DFT results

Within DFT (r2SCAN), the (10-17) surface of Hf3WC4 (space group R-3m) (remark: perhaps lowered by a distortion) is found to have a surface energy σ of 2.7 J/m^2.

Within hybrid DFT (HSE06), N<sub>O</sub> in Ruddlesden-Popper Ba<sub>2</sub>ZrO<sub>4</sub> (space group I4/mmm) (site 4c at 0 0.5 0) is found to have an acceptor ionization energy (0/-) of 1.82 eV and an E<sub>CBM</sub> - E(0/-) of 2.78 eV.

Within r²SCAN+rVV10, Fr<sub>2</sub>AuAs (space group Cmcm) is found to have a 5d-projected electron count per Au site in the occupied bands of 9.7, a VBM-referenced center of mass of the occupied Au 5d partial DOS of -3.99 eV, a 4s-projected electron count per As site in the occupied bands of 1.8, a VBM-referenced center of mass of the occupied As 4s partial DOS of -10.19 eV, a 4p-projected electron count per As site in the occupied bands of 4.4 and a VBM-referenced center of mass of the occupied As 4p partial DOS of -1.78 eV.

Holes in Cs2Se3 (space group Cmc21) was studied in r²SCAN with spin–orbit coupling (remark: The undoped crystal's own electrons and holes change the coefficient by 10 μV/K or more up to 10¹⁹ per cm³ at 900 K, and the second set's often at heavier doping and lower temperature too. Those values, of which some even have their sign reversed, hang on the gap, and on giving electrons and holes the same relaxation time. r2SCAN usually makes a gap too narrow. HSE06 gives these bands a gap of 1.63 eV), where its thermopower S with 1e+18 carriers/cm³ at 600 K equals 741 μV K⁻¹, its thermopower S with 1e+19 carriers/cm³ at 600 K equals 545 μV K⁻¹, its thermopower S with 1e+20 carriers/cm³ at 600 K equals 347 μV K⁻¹ and its thermopower S with 1e+21 carriers/cm³ at 600 K equals 153 μV K⁻¹.

Zr6CuBi2 (space group P-62m) was studied in DFT (r2SCAN), where its pressure coefficient dω/dp of the highest optical phonon equals 3.2 cm-1/GPa, its Grüneisen parameter of the highest-frequency mode equals 1.61, its minimum mode Grüneisen parameter γ<sub>min</sub> (ω ≥ 50 cm-1) equals 1.1 and its B equals 109 GPa.

Within r²SCAN+rVV10, SrAgBi<sub>2</sub> (space group P4/nmm) is found to have a 4d-projected electron count per Ag site in the occupied bands of 9.8, a normalized first moment of the occupied Ag 4d projected density of states about E<sub>F</sub> of -4.75 eV, a 6s-projected electron count per Bi site in the occupied bands of 1.9, a normalized first moment of the occupied Bi 6s projected density of states about E<sub>F</sub> of -10.70 eV, a 6p-projected electron count per Bi site in the occupied bands of 3.8 and a normalized first moment of the occupied Bi 6p projected density of states about E<sub>F</sub> of -2.06 eV.

ScNiRh<sub>4</sub>Ga<sub>2</sub> (space group P4/mmm) was studied in DFT (r2SCAN), where its V<sub>zz</sub> at the Sc nucleus equals 0.03 ×10²¹ V/m², its V<sub>zz</sub> at the Ni nucleus equals 7.94 ×10²¹ V/m², its asymmetry parameter η of the Ni EFG tensor equals 0.00, its absolute value of eQV_zz/h at the nickel nucleus equals 31.1 MHz, its highest Ni NQR frequency equals 15.6 MHz and its V<sub>zz</sub> at the Rh nucleus equals 0.98 ×10²¹ V/m².

V<sub>5</sub>AlC<sub>2</sub> (space group Immm) was studied in DFT (r2SCAN) (remark: metallic, and in good metals electrons carry most of the heat), where its bulk/shear modulus ratio equals 2.11, its P-wave velocity V<sub>P</sub> equals 8.11 km s⁻¹, its transverse sound velocity equals 4.37 km s⁻¹, its average speed of sound equals 4.87 km s⁻¹, its T<sub>D</sub> equals 644 K and its κ<sub>min</sub> equals 1.8 W m⁻¹ K⁻¹.

Within PBEsol on HSE06 bands with spin–orbit coupling, hole transport in hawleyite (CdS) (remark: The power factor isn't converged with the carriers' mesh of wavevectors) is found to have a phonon cutoff energy of 36 meV.

Within DFT (r2SCAN), GdIrGe<sub>2</sub> (space group Immm) is found to have an elastic stiffness C11 of 214 GPa, an elastic stiffness C12 of 61.9 GPa, an elastic stiffness C13 of 105 GPa, an elastic stiffness C22 of 267 GPa, an elastic stiffness C23 of 82.4 GPa and an elastic stiffness C33 of 202 GPa.

Electrons in Cs2PdF6 (space group Fm-3m) was studied in r²SCAN with spin–orbit coupling (remark: The electrons are so heavy that they may hop rather than move in bands, which the calculation assumes), where its thermopower S with 1e+18 carriers/cm³ at 300 K equals -741 μV K⁻¹, its thermopower S with 1e+19 carriers/cm³ at 300 K equals -543 μV K⁻¹, its thermopower S with 1e+20 carriers/cm³ at 300 K equals -346 μV K⁻¹ and its thermopower S with 1e+21 carriers/cm³ at 300 K equals -155 μV K⁻¹.

Bi<sub>2</sub>MnF<sub>12</sub> (space group P1) (at 300 K) was studied in r²SCAN+U, where its cubic anharmonic force as a percentage of the harmonic force at classical thermal displacements equals 18, its four-phonon share of heat-carrying phonon scattering in per cent equals 24 and its percentage contribution of tunneling to thermal conductivity equals 43.

apatite-type Sr<sub>5</sub>V<sub>3</sub>O<sub>12</sub>Br (at 300 K) was studied in DFT (r2SCAN), where its lattice contribution to the thermal conductivity along a within one grain of size 100 nm equals 0.84 W m⁻¹ K⁻¹ and its intragrain lattice thermal conductivity along b for a grain size of 100 nm equals 0.84 W m⁻¹ K⁻¹.

Fe<sub>5</sub>Si (space group P-3m1) was studied in DFT (r2SCAN), where its interband imaginary permittivity ε″ at 3 eV equals 14 and its interband imaginary permittivity ε″ at 5 eV equals 6.4.

Within DFT (r2SCAN), CsAgAlF<sub>6</sub> (space group Pnma) is found to have a mean-field critical temperature of 204 K, a Weiss constant θ of -213 K, a magnon bandwidth W of 103 meV, a spin-wave velocity along the fastest direction of 57 km s⁻¹ and a slowest spin-wave velocity v<sub>sw</sub> of 3.4 km s⁻¹.

MnS<sub>2</sub> (space group P6<sub>3</sub>mc) (-1.2% biaxial strain in the (0001) plane) was studied in rev-vdW-DF2, where its electronic DOS in a window of about ±0.2 eV centered on the Fermi energy equals 0.498 states/eV per atom, its spin polarization P close to the Fermi level equals -11.91 %, its maximum spin magnetic moment on a single atom equals 2.690 μ_B, its magnetocrystalline anisotropy per atom (positive favours an easy axis over an easy plane) equals -0.021 meV/atom, its MAE per unit volume (positive for easy-axis anisotropy) equals -0.198 MJ/m³ and its orbital moment m<sub>orb</sub> of the most strongly magnetic element equals 0.000 μ_B. In experiments on unstrained MnS2 (Pa-3), the ordered moment is 5 μB (for Mn, 4.2 K).

non-crystalline Ta<sub>0.52</sub>Ba<sub>0.19</sub>Ti<sub>0.17</sub>Zr<sub>0.12</sub>O<sub>2.07</sub> was studied in r²SCAN+rVV10 (remark: a learned potential made the glass), where its ρ equals 6.50 g cm⁻³.

Within r²SCAN+rVV10 with HSE06 band edges, Sc<sub>2</sub>C(01-11)/SrZnF<sub>4</sub>(101) (remark: this method failed a lab check: a barrier's change between two metals on one substrate) is found to have an n-type Schottky barrier height of 0.70 eV and a p-type Schottky barrier height of 6.96 eV.

C<sub>14</sub>H<sub>20</sub>N<sub>2</sub>NaO<sub>2</sub>P (space group Cc) was studied in r²SCAN+rVV10, where its electron effective mass m* equals 3.20 m0.

Within hybrid DFT (HSE06), Ag<sub>3</sub>PdF<sub>7</sub> (110) (space group Cm) (F termination above Ag, F and F, from the bulk band edges) is found to have a CBM depth below vacuum of 5.5 eV.

LiMo2O3(PO4)2 (space group P21/m) was studied in r²SCAN+U, where its total magnetic moment per atom equals 0.0 μB per atom.

Within r²SCAN with HSE06 band edges, Ag<sub>Bi</sub> in beta-AgBiSe<sub>2</sub> (in the growth that favours it most) (remark: further charges may be stable) is found to have a formation energy at the VBM for charge state 0 of 1.05 eV, a formation energy at the VBM for charge state -1 of 1.05 eV and a formation energy at the VBM for charge state -2 of 1.05 eV.

TiTaCo<sub>2</sub>Ge<sub>2</sub> (space group P4mm) (on the lattice of TiTaV2Ge2) was studied in DFT (LDA), where its total magnetic moment per atom equals 0.0 μB per atom.

Pd<sub>2</sub>PtBi<sub>4</sub> (space group R-3m) was studied in DFT (r2SCAN), where its Drude plasma energy ħΩ_p equals 6.15 eV, its rms band velocity at the Fermi level equals 8.62 ×10⁵ m/s, its ρ·λ equals 12.0 ×10⁻¹⁶ Ω m², its smallest intraband plasma frequency equals 5.66 eV, its largest intraband plasma frequency equals 6.38 eV and its product of resistivity and electron mean free path along the most favourable axis equals 11.1 ×10⁻¹⁶ Ω m².